Computed values

1H-CaAlSi (P-6m2)
functional: DFT (r2SCAN)
shortest Al–Si distance: 2.42 Å
shortest Ca–Al distance: 3.27 Å

WFe4Pt5 (P4/mmm)
functional: DFT (r2SCAN)
shortest Fe–Pt distance: 2.68 Å
W–W nearest-neighbor distance: 2.74 Å

BaCdGaF7 (C2/c)
functional: DFT (r2SCAN)
shortest Ga–F distance: 1.87 Å
shortest Cd–F distance: 2.16 Å
shortest Ba–F distance: 2.64 Å

Ca3ScRhO6 (R-3c)
functional: DFT (r2SCAN)
shortest Rh–O distance: 2.04 Å
shortest Sc–O distance: 2.13 Å
shortest Ca–O distance: 2.32 Å

La2MnAuC (P4/mmm)
functional: DFT (r2SCAN)
shortest Mn–C distance: 1.97 Å
shortest La–C distance: 2.66 Å
shortest La–Au distance: 3.31 Å

C10H8Cl3N3OS (P-1)
functional: r2SCAN+rVV10
shortest C–H distance: 1.09 Å
shortest C–N distance: 1.32 Å
C–C nearest-neighbor distance: 1.38 Å
shortest C–O distance: 1.42 Å
shortest N–S distance: 1.60 Å
shortest C–Cl distance: 1.70 Å

LiCaUN3 (P2_1/m)
functional: DFT (r2SCAN)
shortest U–N distance: 2.01 Å
shortest Li–N distance: 2.03 Å
shortest Ca–N distance: 2.37 Å

Ca2BeSi2O7 (P-421m)
functional: DFT (r2SCAN)
shortest Si–O distance: 1.60 Å
shortest Be–O distance: 1.65 Å
shortest Ca–O distance: 2.35 Å

zavaritskite (bismuth oxide fluoride) (P4/nmm)
functional: DFT (r2SCAN)
shortest Bi–O distance: 2.27 Å
shortest Bi–F distance: 2.77 Å

ScHf2Rh (Immm)
functional: DFT (r2SCAN)
shortest Hf–Rh distance: 2.70 Å
shortest Sc–Rh distance: 2.94 Å

SrPdAg2In (Imm2)
functional: DFT (r2SCAN)
shortest Pd–Ag distance: 2.69 Å
shortest Pd–In distance: 2.72 Å
shortest Sr–Pd distance: 3.29 Å

NaAgPuSe3 (Cmcm)
functional: r2SCAN+rVV10
shortest Ag–Se distance: 2.56 Å
shortest Pu–Se distance: 2.84 Å
shortest Na–Se distance: 3.05 Å